Task: estimate the DFT (PBE) result for Fe$_{3}$Zr$_{8}$Sb (P422, no. 89).
Answer: density 7.05 g/cm³, signed distance to the hull of all other phases (positive above) 70 meV/atom, cohesive energy of the solid 5.81 eV per atom and density of states at the Fermi energy 1.12 per eV per atom